First-principles data

NaLaScSbO6 in P21, temperature: 300
functional: Boltzmann equation in r²SCAN
avg. lattice thermal conductivity (LTC) at 300 K with the r2SCAN meta-GGA: 3.08 W/m·K
κ_lat along the lowest-conductivity axis (T = 300 K, BTE, r²SCAN): 2.38 W/m·K
ratio of largest to smallest principal lattice thermal conductivity at 300 K from the phonon Boltzmann equation at the r²SCAN level: 1.48
average frequency-normalised phonon linewidth at 300 K (Boltzmann transport, r2SCAN): 3.18 %
wave-like tunneling fraction of the lattice thermal conductivity at 300 K from the Boltzmann transport equation with r2SCAN: 17.25 %

CsSnBi in Pnma, no. 62, temperature: 300
functional: Boltzmann equation in r²SCAN
avg. lattice thermal conductivity (LTC) at 300 K with the r2SCAN meta-GGA: 0.14 W/m·K
κ_lat along the lowest-conductivity axis (T = 300 K, BTE, r²SCAN): 0.12 W/m·K
ratio of largest to smallest principal lattice thermal conductivity at 300 K from the phonon Boltzmann equation at the r²SCAN level: 1.34
average frequency-normalised phonon linewidth at 300 K (Boltzmann transport, r2SCAN): 7.70 %
wave-like tunneling fraction of the lattice thermal conductivity at 300 K from the Boltzmann transport equation with r2SCAN: 34.00 %